{"compound": "orthorhombic TaNi2TeSe", "space_group": "Pnma", "method": "r2SCAN+rVV10", "unit-cell volume [Å³]": 369.4, "number of formula units Z": 4, "volume per atom [Å³]": 18.47}
{"compound": "orthorhombic Ba2ZnAsBi", "space_group": "Ima2", "method": "PET-OMat-S (machine-learned potential)", "unit-cell volume [Å³]": 705.7, "number of atoms in the cell": 20}
{"compound": "monoclinic InB5P6", "space_group": "Cm", "method": "PET-OMAD-S (machine-learned potential)", "unit-cell volume [Å³]": 320.7, "number of atoms in the cell": 24}
{"compound": "monoclinic K2Si2O5", "space_group": "Cc", "method": "BLYP", "remark": "it relaxed far from the starting structure", "unit-cell volume [Å³]": 1786, "number of atoms in the cell": 108}